DFT results

Within r²SCAN, CrPt5 (#65) is found to have an elastic constant (C11) of 327 GPa, an elastic constant (C12) of 209 GPa, an elastic constant (C13) of 213 GPa, an elastic constant (C22) of 328 GPa, an elastic constant (C23) of 183 GPa and an elastic constant (C33) of 341 GPa.

Within r²SCAN+rVV10, CsTeSe3 (#14) is found to have an elastic constant (C46) of -2.0 GPa.

Within r²SCAN+rVV10, plumboselite (Pb3O2(SeO3)) (#36) is found to have an elastic constant (C44) of 15.5 GPa, an elastic constant (C55) of 17.9 GPa and an elastic constant (C66) of 25.8 GPa.

Y2Pd6Sn (#164) was studied in r²SCAN, where its elastic constant (C11) equals 191 GPa, its elastic constant (C12) equals 93.0 GPa, its elastic constant (C13) equals 104 GPa, its elastic constant (C33) equals 158 GPa, its elastic constant (C44) equals 7.8 GPa and its elastic constant (C14) equals 8.2 GPa.

Sr3Pt4In4 (#71) was studied in r²SCAN, where its elastic constant (C44) equals 22.1 GPa, its elastic constant (C55) equals 20.8 GPa and its elastic constant (C66) equals 56.6 GPa.

Sc2Ti4O9 (Cc) was studied in r²SCAN+U and HSE06, where its elastic constant (C46) equals 4.2 GPa.

Pb3Fe2F12 (P-1) was studied in r²SCAN+U, where its elastic constant (C11) equals 82.5 GPa, its elastic constant (C12) equals 18.5 GPa, its elastic constant (C13) equals 27.7 GPa, its elastic constant (C22) equals 76.8 GPa, its elastic constant (C23) equals 24.7 GPa and its elastic constant (C33) equals 80.8 GPa.

Within r²SCAN, ZrVRu (#74) is found to have an elastic constant (C44) of 64.2 GPa, an elastic constant (C55) of 63.1 GPa and an elastic constant (C66) of 60.2 GPa.

ScMnNi (#74) was studied in r²SCAN, where its elastic constant (C44) equals 68.1 GPa, its elastic constant (C55) equals 76.8 GPa and its elastic constant (C66) equals 58.5 GPa.

Within r²SCAN, MoCrIr2 (#25) is found to have an elastic constant (C44) of 128 GPa, an elastic constant (C55) of 137 GPa and an elastic constant (C66) of 156 GPa.

Sc2InSe4 (#63) was studied in r²SCAN, where its elastic constant (C11) equals 121 GPa, its elastic constant (C12) equals 33.2 GPa, its elastic constant (C13) equals 23.5 GPa, its elastic constant (C22) equals 107 GPa, its elastic constant (C23) equals 41.3 GPa and its elastic constant (C33) equals 102 GPa.

AgAlTeSe (#9) was studied in r²SCAN+rVV10, where its elastic constant (C46) equals -1.5 GPa.

Within r²SCAN, LaFeGa3 (#221) is found to have an elastic constant (C11) of 209 GPa, an elastic constant (C12) of 12.1 GPa and an elastic constant (C44) of 28.6 GPa.

Within r²SCAN, AgBiF4 (#141) is found to have an elastic constant (C11) of 110 GPa, an elastic constant (C12) of 67.2 GPa, an elastic constant (C13) of 64.5 GPa, an elastic constant (C33) of 139 GPa, an elastic constant (C44) of 22.8 GPa and an elastic constant (C66) of 17.9 GPa.

Within r²SCAN, Sc3AgGa12 (#123) (remark: elastically unstable) is found to have an elastic constant (C11) of 123 GPa, an elastic constant (C12) of 56.4 GPa, an elastic constant (C13) of 59.8 GPa, an elastic constant (C33) of 119 GPa, an elastic constant (C44) of -8.2 GPa and an elastic constant (C66) of 26.5 GPa.

Within r²SCAN, SrAu2ZnAl (I-4m2) is found to have an elastic constant (C11) of 90.4 GPa, an elastic constant (C12) of 60.3 GPa, an elastic constant (C13) of 69.2 GPa, an elastic constant (C33) of 99.9 GPa, an elastic constant (C44) of 30.1 GPa and an elastic constant (C66) of 13.5 GPa.

Within r²SCAN+rVV10, Ba2TiS4 (#14) is found to have an elastic constant (C46) of -1.0 GPa.

Within r²SCAN+rVV10, Ca2GeTe3 (#71) is found to have an elastic constant (C11) of 80.2 GPa, an elastic constant (C12) of 10.9 GPa, an elastic constant (C13) of 40.9 GPa, an elastic constant (C22) of 115 GPa, an elastic constant (C23) of 11.6 GPa and an elastic constant (C33) of 82.9 GPa.

SrRhBN (P4/nmm) was studied in r²SCAN, where its elastic constant (C11) equals 195 GPa, its elastic constant (C12) equals 131 GPa, its elastic constant (C13) equals 71.5 GPa, its elastic constant (C33) equals 227 GPa, its elastic constant (C44) equals 53.3 GPa and its elastic constant (C66) equals 111 GPa.

PtZnGa (#131) was studied in r²SCAN, where its elastic constant (C11) equals 144 GPa, its elastic constant (C12) equals 115 GPa, its elastic constant (C13) equals 122 GPa, its elastic constant (C33) equals 141 GPa, its elastic constant (C44) equals 19.9 GPa and its elastic constant (C66) equals 11.5 GPa.

Within r²SCAN, Rh2BiSb (#14) is found to have an elastic constant (C11) of 186 GPa, an elastic constant (C12) of 108 GPa, an elastic constant (C13) of 101 GPa, an elastic constant (C22) of 163 GPa, an elastic constant (C23) of 104 GPa and an elastic constant (C33) of 230 GPa.

Within r²SCAN, Ti3TaMn (#12) is found to have an elastic constant (C11) of 234 GPa, an elastic constant (C12) of 101 GPa, an elastic constant (C13) of 118 GPa, an elastic constant (C22) of 283 GPa, an elastic constant (C23) of 96.2 GPa and an elastic constant (C33) of 235 GPa.

SrLaIn6 (#123) was studied in r²SCAN, where its elastic constant (C11) equals 74.2 GPa, its elastic constant (C12) equals 31.2 GPa, its elastic constant (C13) equals 29.8 GPa, its elastic constant (C33) equals 75.8 GPa, its elastic constant (C44) equals 30.3 GPa and its elastic constant (C66) equals 29.4 GPa.

Within r²SCAN+rVV10, C10H16CaCuO10 (#2) is found to have an elastic constant (C45) of -0.9 GPa, an elastic constant (C46) of 3.3 GPa and an elastic constant (C56) of 2.8 GPa.